Calculated properties

Within DFT-HSE06, cubic lead titanate (space group Pm-3m) is found to have a volume of the conventional unit cell (5 atoms) of 60.35 Å³ and a volume per atom of 12.07 Å³. Within DFT-r2SCAN, Rh5Zn4In (space group P4/mmm) is found to have a volume of the conventional unit cell (Z = 1) of 139.2 Å³. Within AM05, cubic perovskite lead zirconate is found to have a volume of the conventional unit cell (5 atoms) of 71.73 Å³. Fe2NiAlC (space group P4/mmm) was studied in DFT (LDA), where its volume of the conventional unit cell equals 49.50 Å³ and its number of atoms in the cell equals 5. GaAlSbAs (space group R3m) was studied in PET-OMat-S (machine-learned potential), where its volume of the conventional unit cell (hexagonal axes, 12 atoms) equals 320.3 Å³ and its volume per atom equals 26.69 Å³. Pb4SnS5 (space group R-3m) was studied in DFT-HSE06, where its volume of the conventional unit cell (hexagonal axes) equals 785.2 Å³ and its number of atoms in the cell equals 30. La2O2(TeO3) (space group P-1) was studied in DFT-PBE, where its volume of the conventional unit cell (Z = 2) equals 262.7 Å³. Cd3SeTe2 (space group P-3m1) was studied in CHGNet 0.3.0 (machine-learned potential), where its volume of the conventional unit cell equals 163.2 Å³ and its number of formula units Z equals 1.